| Formula | Symmetry | Functional | Result |
|---|---|---|---|
| Cs2PbS2 | P21/c | r2SCAN+rVV10 | volume of the conventional unit cell 751.4 Å³; number of formula units Z 4 |
| SrMgN | Cmcm | r2SCAN meta-GGA | unit cell volume (12 atoms) 270.7 Å³ |
| Zr2Ru3NiGe3 | Amm2 | PET-OMat-S (machine-learned potential) | unit cell volume 284.5 Å³; number of formula units Z 2; volume per atom 15.80 Å³ |
| HfSnO4 | P-4m2 | MACE-MPA-0 (machine-learned potential) | unit-cell volume 69.04 Å³; number of atoms in the cell 6 |